Compound	Symmetry	Functional	Remark	Result
PmPuN₂I	P2₁/m	DFT (r2SCAN)	-	unit-cell volume 235.9 Å³; number of formula units Z 2; volume per atom 23.59 Å³
ZrF	P4₂/mmc	DFT (PBEsol)	-	unit-cell volume (4 atoms) 63.42 Å³
MoSb₂	Pnnm	MACE-MPA-0 (machine-learned potential)	-	unit-cell volume 142.4 Å³; number of atoms in the cell 6
Cd₃GaN	Pm-3m	AM05	-	unit-cell volume (Z = 1) 95.10 Å³
NbAgAu₂	P4/mmm	DFT (r2SCAN)	-	unit-cell volume 69.52 Å³; number of atoms in the cell 4
ZrTiSi₂O₈	P3	MACE-MPA-0 (machine-learned potential)	-	unit-cell volume 239.3 Å³; number of formula units Z 1; volume per atom 19.94 Å³
Cs₄Rb₃NaCl₈	R-3m	r2SCAN+rVV10	-	unit-cell volume (hexagonal axes) 1747 Å³; number of formula units Z 3; volume per atom 36.39 Å³
corundum V2O3	R-3c	DFT (r2SCAN)	doubtful	unit-cell volume (hexagonal axes, Z = 6) 300.1 Å³
CaBiN	Pbcm	r2SCAN+rVV10	-	unit-cell volume 251.9 Å³; number of atoms in the cell 12
ReN2	Pa-3	DFT (r2SCAN)	-	unit-cell volume (Z = 4) 119.2 Å³
orthorhombic Ni₂Si	-	r2SCANh	-	unit-cell volume 127.0 Å³; number of formula units Z 4
Ti₄C₃N	Pm-3m	DFT (r2SCAN)	-	unit-cell volume (Z = 1) 79.60 Å³
GeSiO4	F-43m	rigid-ion Morse (force field)	-	unit-cell volume 452.7 Å³; number of atoms in the cell 24; volume per atom 18.86 Å³
InGaSb₂	P3m1	DFT (PBEsol)	-	unit-cell volume 126.3 Å³; number of formula units Z 1
Pb₂S₃	R-3m	vdW-DF-cx	-	unit-cell volume (hexagonal axes) 359.4 Å³; number of formula units Z 3
Th₂Al₃Si	Pmm2	DFT (r2SCAN)	-	unit-cell volume (Z = 1) 135.5 Å³; volume per atom 22.58 Å³
CsPbGdS₄	P2₁	r2SCAN+rVV10	-	unit-cell volume 418.5 Å³; number of atoms in the cell 14
SrCu3Ti4O12	Im-3	r2SCAN+U	-	unit-cell volume (40 atoms) 411.2 Å³; volume per atom 10.28 Å³
YH₃	P6₃cm	DFT (r2SCAN)	-	unit-cell volume 229.4 Å³; number of formula units Z 6
Li₂PbSSe₂	Cmc2₁	PBE0-1/3	-	unit-cell volume 605.7 Å³; number of atoms in the cell 24; volume per atom 25.24 Å³
K4Tm3ScSe8	R-3m	r2SCAN+rVV10	-	unit-cell volume (hexagonal axes, 48 atoms) 1303 Å³; volume per atom 27.15 Å³
Fe₃As	I-4	DFT (r2SCAN)	-	unit-cell volume (Z = 8) 420.2 Å³
Cd₂Sn₂PAs₃	C2	hybrid DFT (HSE06)	-	unit-cell volume 441.4 Å³; number of formula units Z 2
Co₃Fe	P-6m2	DFT (PBE)	-	unit-cell volume 44.28 Å³; number of atoms in the cell 4
SnBi₂	R3m	DFT (r2SCAN)	-	unit-cell volume (hexagonal axes, Z = 18) 2049 Å³
rutile GeO₂	P4₂/mnm	hybrid DFT (HSE06)	-	unit-cell volume 55.62 Å³; number of atoms in the cell 6; volume per atom 9.270 Å³
Ba₅Ge₅N₂	Imm2	r2SCAN+rVV10	-	unit-cell volume (Z = 2) 625.4 Å³
ZrTa₇Si₈	Pmmm	PET-MAD-S 1.6 (machine-learned potential)	-	unit-cell volume (16 atoms) 256.0 Å³
CaIn	Pm-3m	DFT (PBE)	-	unit-cell volume 58.66 Å³; number of atoms in the cell 2
Rb₂Co₃Ni₆In₆Sn₅	R3m	r2SCAN+rVV10	-	unit-cell volume (hexagonal axes) 1473 Å³; number of formula units Z 3
MoMn₂Co₃B₃	Pmma	DFT (r2SCAN)	-	unit-cell volume (18 atoms) 175.5 Å³
Sr₂RhFeSi₂	P-4m2	GAM	-	unit-cell volume (Z = 1) 143.2 Å³